Q: What does r2SCAN+rVV10 give for monoclinic Rb2TlAuS2 (C2/c)?
A: The net moment is 0.00 μB/formula unit.

Q: What does DFT-PBEsol give for Cr3Co4Zn (R-3m) (remark: another spin order may be lower)?
A: The net moment is 8.00 μB/formula unit.

Task: estimate the PBEsol+SOC result for rhombohedral MnFe (R-3m).
Answer: net moment 0.21 μB/formula unit

Task: estimate the PBE+U result for rhombohedral Mn2CrFe3O8 (R-3m) (remark: another spin order may be lower).
Answer: net moment 7.99 μB/formula unit

Q: What does DFT-r2SCAN give for rhombohedral MgTa2B6 (R-3m)?
A: The net moment is 0.00 μB/formula unit.

Task: estimate the r2SCAN+rVV10 result for triclinic Sn2P2S6 (P-1).
Answer: net moment 0.00 μB/formula unit

Q: What does r2SCAN+rVV10 give for tetragonal KHg2Cl3 (P4/nmm)?
A: The net moment is 0.00 μB/formula unit.

Task: estimate the r2SCANh result for Lu2SeF4 (R-3m).
Answer: net moment 0.00 μB/formula unit

Task: estimate the BEEF-vdW result for hexagonal Er6Pd2Pt (P-62m) (remark: 4f moments left out).
Answer: net moment 0.00 μB/formula unit

Task: estimate the r2SCAN+rVV10 result for tetragonal Ca3SnSe2S2 (P4/mmm).
Answer: net moment 0.00 μB/formula unit

Task: estimate the LDA+U result for trigonal CrCdGaF6 (P312) (remark: doubtful: it relaxed to a cell whose proportions differ from the given one's by over 8%; another spin order may be lower).
Answer: net moment 3.00 μB/formula unit

Task: estimate the DFT-r2SCAN result for trigonal In3C2F (P3).
Answer: net moment 0.00 μB/formula unit

Task: estimate the DFT-r2SCAN result for CaAg2(CN)4 (P2/m).
Answer: net moment 0.00 μB/formula unit

Q: What does DFT-r2SCAN give for cubic Ga4Si3P4N12 (P-43n)?
A: The net moment is 0.00 μB/formula unit.

Task: estimate the DFT-PBEsol result for cubic V4AlTe8 (F-43m).
Answer: net moment 6.64 μB/formula unit

Q: What does DFT-HSE06 give for rhombohedral TaNS (R-3m)?
A: The net moment is 0.00 μB/formula unit.

Q: What does r2SCAN+rVV10 give for cubic Rb2Sn2O3 (Pm-3m)?
A: The net moment is 0.00 μB/formula unit.

Q: What does r2SCAN+rVV10 give for Se6Br2 (C2)?
A: The net moment is 0.00 μB/formula unit.

Q: What does DFT-HSE06 give for monoclinic Ti2ZrMoSeS7 (Cm) (remark: another spin order may be lower)?
A: The net moment is 2.00 μB/formula unit.

Task: estimate the DFT-r2SCAN result for tetragonal Mn6Pt9Cu2Ga2 (P4mm).
Answer: net moment 0.00 μB/formula unit

Task: estimate the r2SCAN+rVV10 result for rhombohedral Si2OS3 (R-3).
Answer: net moment 0.00 μB/formula unit

Task: estimate the DFT-r2SCAN result for pyrite-type RuS2 (Pa-3).
Answer: net moment 0.00 μB/formula unit

Q: What does DFT-r2SCAN give for orthorhombic V9Mo (Cmmm) (remark: the magnetic order is undecided)?
A: The net moment is 0.00 μB/formula unit.

Task: estimate the DFT-r2SCAN result for CsRbYF5 (C2221).
Answer: net moment 0.00 μB/formula unit